* rhombohedral Zn6Ga12Sn [No. 166]: DFT-r2SCAN energy above the convex hull 99 meV/atom, cohesive energy per atom 2.33 eV/atom, Fermi-level density of states 0.35 per eV per atom, Sommerfeld parameter γ from the bare DOS at EF 15.6 mJ/(mol K²), crystal density 6.51 g/cc, SOC-corrected formation energy 0.100 eV/atom
* monoclinic Ag5AuF4 [No. 8]: DFT-r2SCAN Cv(50 K) 92 J/(mol K), Cv(100 K) 166 J/(mol K), Cv(200 K) 220 J/(mol K), Cv(298 K) 235 J/(mol K), Cv(600 K) 246 J/(mol K), Cv(1000 K) 248 J/(mol K)
* LaMgPdGe2 [I-4m2]: DFT-r2SCAN energy above the convex hull 0.0 meV/atom, cohesive energy per atom 4.32 eV/atom, Fermi-level density of states 0.27 per eV per atom, Sommerfeld parameter γ from the bare DOS at EF 3.15 mJ/(mol K²), crystal density 6.79 g/cc
* orthorhombic HfPtSi [No. 62]: DFT-PBEsol wavenumber of the lowest-lying optical phonon at the Brillouin zone centre (negative if imaginary) 76.95 cm^-1, average linear thermal expansion coefficient at 300 K 7.603 ppm/°C, mean Gruneisen parameter ⟨γ⟩ (300 K) 2.000, Cp at 300 K 68.94 J/(mol K), entropy at 298.15 K 94.11 J/(mol K)
* trigonal W2MoVTe8 [No. 156]: PBEsol+DMFT Sommerfeld coefficient γ 20.72 mJ/(mol K²)
* Cu5Sn4 (Cu → Ni substitution at 6 of 15 Cu sites): DFT-r2SCAN reaction volume change ΔV/V0 (elements → compound) -9.07 %, formation enthalpy ΔHf -0.153 eV/atom, energy above competing phases -0.0089 eV/atom
* tetragonal MoAuAl2 [No. 123]: DFT-r2SCAN energy above the convex hull 58 meV/atom, cohesive energy per atom 4.40 eV/atom, Fermi-level density of states 0.26 per eV per atom, Sommerfeld parameter γ from the bare DOS at EF 2.40 mJ/(mol K²), crystal density 9.45 g/cc, SOC-corrected formation energy -0.355 eV/atom
* tetragonal SrPd2SnBi [No. 129]: DFT-r2SCAN energy above the convex hull 38 meV/atom, cohesive energy per atom 3.79 eV/atom, Fermi-level density of states 0.51 per eV per atom, Sommerfeld parameter γ from the bare DOS at EF 6.00 mJ/(mol K²), crystal density 8.61 g/cc, SOC-corrected formation energy -0.660 eV/atom
* tetragonal Mn2Pd9Bi [No. 123]: DFT-r2SCAN energy above the convex hull 6 meV/atom, cohesive energy per atom 4.12 eV/atom, Fermi-level density of states 0.63 per eV per atom, Sommerfeld parameter γ from the bare DOS at EF 17.9 mJ/(mol K²), crystal density 11.3 g/cc, SOC-corrected formation energy -0.300 eV/atom
* tetragonal V2MoO6 [No. 136], (0 0 1)-oriented surface, 8.2 Å film: PBEsol+DMFT Sommerfeld coefficient γ 15.012 mJ/(mol K²)
* orthorhombic TiNi2Cu [No. 59]: DFT-r2SCAN phonon contribution to the entropy (T = 50 K) 5.6 J/(mol K), phonon contribution to the entropy (T = 100 K) 28.8 J/(mol K), phonon contribution to the entropy (T = 200 K) 77.6 J/(mol K), phonon contribution to the entropy (T = 298 K) 112.8 J/(mol K), phonon contribution to the entropy (T = 600 K) 179.6 J/(mol K), phonon contribution to the entropy (T = 1000 K) 230.0 J/(mol K)
* tetragonal NiCuSn [No. 131]: DFT-r2SCAN energy above the convex hull 92 meV/atom, cohesive energy per atom 3.99 eV/atom, Fermi-level density of states 0.40 per eV per atom, Sommerfeld parameter γ from the bare DOS at EF 2.85 mJ/(mol K²), crystal density 8.26 g/cc, SOC-corrected formation energy -0.050 eV/atom